Task: estimate the r2SCAN meta-GGA result for HfCo4Ag in F-43m.
Answer: interband part of Im ε(ω) at a photon energy of 3 eV 14 and interband part of Im ε(ω) at a photon energy of 5 eV 8.8